When NaCuAl<sub>2</sub>Te<sub>4</sub> [I-4, #82] is calculated with r²SCAN, the unit cell volume is 489.3 Å³ and the number of atoms in the cell is 16.
We ran HSE06+D3 on YbAG [Ia-3d, #230] and found that its unit cell volume (Z = 8) is 1653 Å³ and its volume per atom is 10.33 Å³.
When Pd5InSe [P4/mmm] is calculated with r²SCAN, the unit cell volume is 115.8 Å³ and the number of atoms in the cell is 7.
When Ge<sub>2</sub>CO<sub>6</sub> [C222, #21] is calculated with PBEsol+D3, the unit cell volume is 234.4 Å³ and the number of atoms in the cell is 18.
We ran LAK on KMgSb [P4/nmm, #129] and found that its unit cell volume is 194.0 Å³ and its number of atoms in the cell is 6.
When LiAlTiO<sub>4</sub> [Imma, #74] is calculated with HSEsol, the unit cell volume is 266.8 Å³ and the number of atoms in the cell is 28.
When ZrIr2Ga [P4/mmm] is calculated with LAK, the unit cell volume is 65.15 Å³, the number of formula units Z is 1 and the volume per atom is 16.29 Å³.
We ran r²SCAN+rVV10 on orthorhombic gadolinium aluminate and found that its unit cell volume is 205.6 Å³, its number of formula units Z is 4 and its volume per atom is 10.28 Å³.
When Gd<sub>3</sub>BiO<sub>6</sub> [P-3m1, #164] is calculated with r²SCAN, the unit cell volume (20 atoms) is 289.8 Å³.
When sodium disulfide [C2/m, #12] is calculated with rSCAN, the unit cell volume is 166.9 Å³ and the number of atoms in the cell is 8.
We ran r²SCANh on silver(I) molybdate [Fd-3m, #227] and found that its unit cell volume (Z = 8) is 804.2 Å³ and its volume per atom is 14.36 Å³.
When Rh<sub>2</sub>Al<sub>2</sub>Sn [P-3m1, #164] is calculated with MS-PBEl, the unit cell volume is 83.87 Å³ and the number of atoms in the cell is 5.
When cadmium hafnate [R-3, #148] is calculated with HSE06+D3, the unit cell volume (hexagonal axes, 30 atoms) is 386.1 Å³.
When PrRuGe [P4/nmm, #129] is calculated with r²SCAN, the unit cell volume (Z = 2) is 129.2 Å³.
We ran r²SCAN on ScNiGa [Pnma, #62] and found that its unit cell volume (12 atoms) is 186.4 Å³ and its volume per atom is 15.53 Å³.
When Cd<sub>2</sub>ZnSeS<sub>2</sub> [Cmc2<sub>1</sub>, #36] is calculated with Stillinger-Weber (force field), the unit cell volume (24 atoms) is 578.2 Å³.